At the r2SCAN+rVV10 with HSE06 band edges level, the Sr$_2$Sn (100)/BaSb$_2$O$_6$ (11$\bar{2}$0) interface shows a valence offset (film less substrate) of 4.62 eV and a conduction offset (film less substrate) of 0.282 eV. According to r2SCAN+rVV10 with HSE06 band edges, the t-ZrO$_2$ (001)/Y$_3$TaO$_7$ (010) interface, lattice match 2 has a valence offset (film less substrate) of -1.75 eV and a conduction offset (film less substrate) of -1.12 eV.